DFT results

Formula  Symmetry  Theory  Remark  Result
Sb2Se3  C2/m  PET-OMat-S+D3(BJ) (machine-learned potential)  -  unit cell volume (Z = 4) 534.7 Å³; volume per atom 26.74 Å³
In3GaTe3Se  Immm, no. 71  SevenNet-l3i5 (machine-learned potential)  -  unit cell volume (16 atoms) 461.6 Å³
FeSb2O6  P-31m, no. 162  DFT (PBEsol)  -  unit cell volume (Z = 1) 104.9 Å³
SnSi5C6  P3m1, no. 156  PET-OMAD-S (machine-learned potential)  -  unit cell volume 134.7 Å³; number of atoms in the cell 12
BaSrZr2O6  Fm-3m  CHGNet 0.3.0 (machine-learned potential)  -  unit cell volume 604.4 Å³; number of formula units Z 4
Ba3Al3Si2  Cmcm, no. 63  r2SCAN meta-GGA  -  unit cell volume 956.2 Å³; number of formula units Z 4
B20 RuSi  -  DFT (PBE)  -  unit cell volume 106.1 Å³; number of atoms in the cell 8
TaWCr4  F-43m, no. 216  r2SCAN meta-GGA  -  unit cell volume 318.5 Å³; number of atoms in the cell 24
FeVO4  F222, no. 22  r2SCAN meta-GGA  -  unit cell volume 262.1 Å³; number of atoms in the cell 24
Rb2HgTe2  Ibam, no. 72  r2SCAN meta-GGA  -  unit cell volume 847.0 Å³; number of atoms in the cell 20
La4Sn2Si  C2/m, no. 12  r2SCAN meta-GGA  -  unit cell volume (Z = 2) 452.1 Å³
InHfF5  Imm2, no. 44  vdW-DF  -  unit cell volume (14 atoms) 318.4 Å³; volume per atom 22.74 Å³
L12 MgAg3  -  EAM (force field)  -  unit cell volume 72.68 Å³; number of atoms in the cell 4; volume per atom 18.17 Å³
Ba2HfMnO6  Fm-3m, no. 225  HISS  not the ground state  unit cell volume 512.9 Å³; number of formula units Z 4
TiTaBi2  P4mm, no. 99  r²SCAN+D4  -  unit cell volume 98.64 Å³; number of atoms in the cell 4
YHfNi2  P4/mmm, no. 123  DFT (PBEsol)  -  unit cell volume (Z = 1) 68.33 Å³